Calculated properties

## ordered Ba0.5Ca0.5O (No. 62), absolute temperature 300 K
r²SCAN results
cutoff frequency for 50% of the phonon heat transport in 100 nm grains: 70 cm⁻¹
cutoff frequency for 90% of the phonon heat transport in 100 nm grains: 308 cm⁻¹

## MnAs2O4 (No. 135), absolute temperature 600 K
r²SCAN+U results
cutoff frequency for 50% of the phonon heat transport in 100 nm grains: 57 cm⁻¹
cutoff frequency for 90% of the phonon heat transport in 100 nm grains: 371 cm⁻¹

## Ca2Hf3O8 (No. 12), absolute temperature 600 K
r²SCAN results
cutoff frequency for 50% of the phonon heat transport in 100 nm grains: 62 cm⁻¹
cutoff frequency for 90% of the phonon heat transport in 100 nm grains: 229 cm⁻¹

## InAlMoO6 (No. 102), absolute temperature 600 K
r²SCAN results
cutoff frequency for 50% of the phonon heat transport in 100 nm grains: 96 cm⁻¹
cutoff frequency for 90% of the phonon heat transport in 100 nm grains: 261 cm⁻¹

## CaCuAs (No. 194), absolute temperature 600 K
r²SCAN results
cutoff frequency for 50% of the phonon heat transport in 100 nm grains: 83 cm⁻¹
cutoff frequency for 90% of the phonon heat transport in 100 nm grains: 150 cm⁻¹

## MgCo2SbO6 (No. 146), absolute temperature 300 K
r²SCAN+U results
cutoff frequency for 50% of the phonon heat transport in 100 nm grains: 102 cm⁻¹
cutoff frequency for 90% of the phonon heat transport in 100 nm grains: 212 cm⁻¹

## tristrontium dibismuthide (No. 148), absolute temperature 300 K
r²SCAN+rVV10 results
cutoff frequency for 50% of the phonon heat transport in 100 nm grains: 32 cm⁻¹
cutoff frequency for 90% of the phonon heat transport in 100 nm grains: 82 cm⁻¹

## NiZrF6 (No. 148), absolute temperature 300 K
r²SCAN+U results
cutoff frequency for 50% of the phonon heat transport in 100 nm grains: 72 cm⁻¹
cutoff frequency for 90% of the phonon heat transport in 100 nm grains: 212 cm⁻¹

## BaPdTeO6 (No. 149), absolute temperature 600 K
r²SCAN results
cutoff frequency for 50% of the phonon heat transport in 100 nm grains: 86 cm⁻¹
cutoff frequency for 90% of the phonon heat transport in 100 nm grains: 283 cm⁻¹

## Mg2InTaO6 (No. 146), absolute temperature 600 K
r²SCAN results
cutoff frequency for 50% of the phonon heat transport in 100 nm grains: 79 cm⁻¹
cutoff frequency for 90% of the phonon heat transport in 100 nm grains: 161 cm⁻¹

## Ba6Sc2W3O18 (No. 166), absolute temperature 600 K
r²SCAN results
cutoff frequency for 50% of the phonon heat transport in 100 nm grains: 64 cm⁻¹
cutoff frequency for 90% of the phonon heat transport in 100 nm grains: 322 cm⁻¹

## stibivanite-2O (VSb2O5), absolute temperature 300 K
r²SCAN+U results
cutoff frequency for 50% of the phonon heat transport in 100 nm grains: 63 cm⁻¹
cutoff frequency for 90% of the phonon heat transport in 100 nm grains: 326 cm⁻¹

## CaCoP2O7 (P-1), at 300 K
r²SCAN+U results
cutoff frequency for 50% of the phonon heat transport in 100 nm grains: 94 cm⁻¹
cutoff frequency for 90% of the phonon heat transport in 100 nm grains: 310 cm⁻¹

## CrSnVO6 (No. 102), absolute temperature 600 K
r²SCAN+U results
cutoff frequency for 50% of the phonon heat transport in 100 nm grains: 105 cm⁻¹
cutoff frequency for 90% of the phonon heat transport in 100 nm grains: 299 cm⁻¹

## rhombohedral double perovskite Sr2CrOsO6, absolute temperature 600 K
r²SCAN+U results
cutoff frequency for 50% of the phonon heat transport in 100 nm grains: 106 cm⁻¹
cutoff frequency for 90% of the phonon heat transport in 100 nm grains: 347 cm⁻¹

## thallium(III) phosphate (No. 63), absolute temperature 600 K
r²SCAN results
cutoff frequency for 50% of the phonon heat transport in 100 nm grains: 62 cm⁻¹
cutoff frequency for 90% of the phonon heat transport in 100 nm grains: 286 cm⁻¹